Computed values

r2SCAN+rVV10 predicts that K₂NaCl₃ (space group P-3m1, #164) has a unit cell volume of 162.5 Å³ and a number of formula units Z of 1.
PBEsol gives Ga₃As₂Sb (space group P3m1, #156) a unit-cell volume of 295.6 Å³ and a number of atoms in the cell of 12.